When LiZnSi in P-6m2, hexagonal is calculated with r²SCAN, the cell volume V (Z = 3) is 136.9 Å³.
When BaSrAgP in F-43m, cubic is calculated with AM05, the unit cell volume (16 atoms) is 453.8 Å³.
When CrGeNbO6 in P4_2nm, tetragonal is calculated with r²SCAN+U, the volume of the unit cell (18 atoms) is 186.5 Å³.
We ran LAK on AgNO3 in R-3c and found that its unit cell volume (hexagonal axes) is 399.1 Å³, its number of formula units Z is 6 and its volume per atom is 13.30 Å³.
We ran r²SCAN on LiZnSb in F-43m, cubic and found that its unit-cell volume (Z = 4) is 244.2 Å³ and its volume per atom is 20.35 Å³.
When CsRb2InI6 in R3, rhombohedral is calculated with rev-vdW-DF2, the cell volume V (hexagonal axes) is 1531 Å³, the number of formula units Z is 3 and the volume per atom is 51.04 Å³.
When Nb2InC MAX phase in P6_3/mmc, hexagonal is calculated with LAK, the unit cell volume (8 atoms) is 131.2 Å³ and the volume per atom is 16.40 Å³.
We ran r²SCAN on CrIr4 in I4/m and found that its unit cell volume is 136.7 Å³ and its number of formula units Z is 2.
When Cu3Zn in I4/mmm, tetragonal is calculated with r²SCAN, the unit cell volume is 95.28 Å³ and the number of atoms in the cell is 8.
When Fe5Co4Al in P4mm, tetragonal is calculated with r²SCAN, the unit-cell volume is 116.2 Å³ and the number of formula units Z is 1.
When InAlPSb in P3m1, trigonal is calculated with rev-vdW-DF2, the conventional cell volume is 111.8 Å³ and the number of atoms in the cell is 4.
We ran r²SCAN on Y2HfO5 in Cmcm, orthorhombic and found that its cell volume V (32 atoms) is 496.0 Å³ and its volume per atom is 15.50 Å³.